First-principles data

Ni₃Rh₂Se₈ in C2/m, no. 12 by HSE → largest sphere-integrated Ni moment magnitude 1.19 μB
Sr₃Fe₂O₆ in R3̄c, no. 167 by HSE → largest sphere-integrated Fe moment magnitude 4.02 μB, largest sphere-integrated O moment magnitude 0.23 μB
Cs₂KUCl₆ in Fm3̄m, no. 225 by HSE → largest sphere-integrated U moment magnitude 2.71 μB
NaMgFeF6 in P321 by HSE → largest sphere-integrated Fe moment magnitude 4.14 μB